PBEsol+D3(BJ) predicts that delafossite InCuO2 (R-3m, no. 166) (+3.6% shear, axes [11-20] and [1-100]) has a lowest Γ-point phonon frequency excluding acoustic modes (imaginary reported as negative) of 123.5 1/cm.
PBEsol predicts that In5PdSc (P4/mmm, no. 123) has a lowest Γ-point phonon frequency excluding acoustic modes (imaginary reported as negative) of 72.41 1/cm, a 300 K lattice-scattering resistivity in the basal plane of 13.72 μΩ cm, a phonon-induced electrical resistivity in the c direction at 300 K of 29.59 μΩ cm, an electron-phonon coupling constant λ of 0.396 and a 300 K electron mean free path of 8.681 nm.
HSE06 gives chalcopyrite ZnSnP2 (I-42d) (+0.8% uniaxial strain along [001]) a lowest Γ-point phonon frequency excluding acoustic modes (imaginary reported as negative) of 86.74 1/cm.
SevenNet-l3i5 (machine-learned potential) gives GaInPAs (P3m1, no. 156) a lowest Γ-point phonon frequency excluding acoustic modes (imaginary reported as negative) of 69.90 1/cm.
r2SCAN+D3(BJ) gives Zr2S3Se (C2/m) a lowest Γ-point phonon frequency excluding acoustic modes (imaginary reported as negative) of 49.76 1/cm.
PBEsol predicts that A15 V3Ge (Pm-3n, no. 223) has a lowest Γ-point phonon frequency excluding acoustic modes (imaginary reported as negative) of 129.6 1/cm.
PBEsol gives Zn2CuTa (P4/mmm, no. 123) a lowest Γ-point phonon frequency excluding acoustic modes (imaginary reported as negative) of 112.8 1/cm, a 300 K lattice-scattering resistivity in the basal plane of 7.563 μΩ cm, a phonon-induced electrical resistivity in the c direction at 300 K of 15.66 μΩ cm, an electron-phonon coupling constant λ of 0.289 and a 300 K electron mean free path of 11.97 nm.
MACE-MPA-0 (machine-learned potential) predicts that CaCo2SiGa (I4mm, no. 107) has a lowest Γ-point phonon frequency excluding acoustic modes (imaginary reported as negative) of 135.0 1/cm.